Calculated properties

DFT-r2SCAN gives BeAt$_{2}$O$_{6}$ in P2$_{1}$, monoclinic a convex hull distance ΔE$_{hull}$ of 82 meV/atom, a ρ$_{calc}$ of 7.06 g cm⁻³ and a formation energy per atom including spin-orbit coupling of -0.714 eV atom⁻¹.